At the r²SCAN level, a (011)-oriented surface of Gd2ZnS2O14Te2 (P-1, No. 2) (outermost layer O, subsurface half a plane of S2O2, O, O and Gd) shows an E_surf of 0.60 J/m².

According to r²SCAN, a (100)-oriented surface of AgZn3 intermetallic (P-4m2, No. 115) has an E_surf of 0.93 J/m².

According to r²SCAN, a (01-1)-oriented surface of Zr2Fe3Ni intermetallic (P1, No. 1) has an E_surf of 2.27 J/m².

At the r²SCAN level, the (0001) surface of Fe2Ag3B (P-3m1) shows an E_surf of 0.94 J/m².

According to r²SCAN, a (111)-oriented surface of TaHf3Mg5La7O24 (P1, No. 1) has an E_surf of 1.40 J/m².

According to r²SCAN, a (103)-oriented surface of Hg2GeSiP4 (I-4, No. 82) (remark: may be polar) has an E_surf of 0.73 J/m².

At the r²SCAN level, a (110)-oriented surface of Er2MgIr3 intermetallic (P4/mmm, No. 123) shows an E_surf of 1.75 J/m².

According to r2SCAN+rVV10, the (100) surface of Ca2PtO4 (Pbam) (14.3 Å film) has an E_surf of 2.23 J/m².

At the r²SCAN level, a (10-1)-oriented surface of AgInS2O8 (C2/m, No. 12) shows an E_surf of 0.39 J/m².

According to r²SCAN, a (11-24)-oriented surface of ThCoSi (thorium cobalt silicide) (P6_3/mmc, No. 194) has an E_surf of 1.50 J/m².

According to r2SCAN+rVV10, a (011)-oriented surface of SrIBr (Pnma, No. 62) has an E_surf of 0.36 J/m².

At the r2SCAN+rVV10 level, the (231) surface of PtCd7Sb16 (I222) shows an E_surf of 0.43 J/m².